{"formula": "Ca3Zn2Ga", "sg": "P4/mmm", "xc": "r2SCAN", "cell volume [Å³]": 146.0, "number of formula units Z": 1}
{"formula": "MnMo4", "sg": "R-3m", "xc": "AM05", "remark": "not the ground state", "cell volume (hexagonal axes, Z = 3) [Å³]": 215.5, "volume per atom [Å³]": 14.37}
{"formula": "orthorhombic GaInAl2N2As2", "sg": "Cmm2, no. 35", "xc": "MACE-MPA-0 (machine-learned potential)", "remark": "doubtful: it relaxed to a cell whose proportions differ from the given one's by over 8%", "cell volume [Å³]": 276.5, "number of atoms in the cell": 16}
{"formula": "hexagonal rubidium vanadium iodide (RbVI3)", "sg": "P6_3cm, no. 185", "xc": "r²SCAN+U+rVV10", "cell volume (Z = 6) [Å³]": 1126}
{"formula": "tetragonal PbMgSSe", "sg": "P4/mmm, no. 123", "xc": "revTPSS", "cell volume [Å³]": 97.35, "number of atoms in the cell": 4}
{"formula": "hexagonal indium gallium aluminum sulfide (In2GaAlS6)", "sg": "P-6m2, no. 187", "xc": "r2SCAN", "cell volume [Å³]": 209.0, "number of formula units Z": 1}
{"formula": "tetragonal tantalum zirconium nitride (TaZr2N3)", "sg": "I4/mmm, no. 139", "xc": "r2SCAN", "cell volume [Å³]": 138.8, "number of formula units Z": 2, "volume per atom [Å³]": 11.57}
{"formula": "tetragonal ZrHfGe2O8", "sg": "I-4m2, no. 119", "xc": "SevenNet-l3i5 (machine-learned potential)", "cell volume (24 atoms) [Å³]": 288.1}
{"formula": "trigonal zirconium aluminum carbide (ZrAl4C4)", "sg": "P-3m1, no. 164", "xc": "r2SCAN", "cell volume [Å³]": 212.4, "number of atoms in the cell": 18}
{"formula": "GdZn", "sg": "Pm-3m", "xc": "PBE", "cell volume [Å³]": 46.92, "number of formula units Z": 1}
{"formula": "monoclinic scandium gallium aluminum nitride (ScGa2AlN4)", "sg": "Pm, no. 6", "xc": "r2SCAN", "cell volume [Å³]": 95.25, "number of atoms in the cell": 8}
{"formula": "alpha-boron oxide", "xc": "r²SCAN+rVV10", "cell volume [Å³]": 133.0, "number of atoms in the cell": 15, "volume per atom [Å³]": 8.870}
{"formula": "Cd5Se4Te", "sg": "R3m", "xc": "PBEsol", "cell volume (hexagonal axes) [Å³]": 878.3, "number of formula units Z": 3}
{"formula": "rhombohedral La-Pt-Pd compound La3Pt7Pd2", "sg": "R-3m, no. 166", "xc": "r2SCAN", "cell volume (hexagonal axes, Z = 3) [Å³]": 694.5}
{"formula": "Na3Li3CdBr8", "sg": "C2/m", "xc": "PBEsol", "cell volume (30 atoms) [Å³]": 739.6}
{"formula": "monoclinic C18H8N4O2", "sg": "C2/m, no. 12", "xc": "HSE06+D3", "cell volume (64 atoms) [Å³]": 630.9}
{"formula": "monoclinic barium yttrium gold sulfide (Ba2YAu5S6)", "sg": "C2/m, no. 12", "xc": "PET-MAD-S 1.6 (machine-learned potential)", "cell volume [Å³]": 655.4, "number of formula units Z": 2}
{"formula": "monoclinic HgPb3SSe3", "sg": "Pm, no. 6", "xc": "LDA", "cell volume (8 atoms) [Å³]": 254.8}
{"formula": "L10 iron palladium", "xc": "RPBE", "cell volume (2 atoms) [Å³]": 28.50}
{"formula": "monoclinic cobalt manganese fluoride (Co2Mn3F10)", "sg": "C2/m, no. 12", "xc": "PBE+U", "cell volume [Å³]": 410.7, "number of formula units Z": 2, "volume per atom [Å³]": 13.69}
{"formula": "trigonal PbScIO6", "sg": "P312, no. 149", "xc": "PBEsol", "cell volume (Z = 1) [Å³]": 131.0}
{"formula": "monoclinic beryllium cadmium lead arsenide (BeCdPb2As4)", "sg": "C2, no. 5", "xc": "PBEsol", "cell volume [Å³]": 417.6, "number of formula units Z": 2}
{"formula": "orthorhombic strontium aluminum tin oxide (SrAl2SnO6)", "sg": "Imm2, no. 44", "xc": "PBE", "cell volume [Å³]": 216.9, "number of atoms in the cell": 20}
{"formula": "Hg8Se3Te5", "sg": "P3m1", "xc": "PBEsol", "cell volume [Å³]": 518.0, "number of atoms in the cell": 16}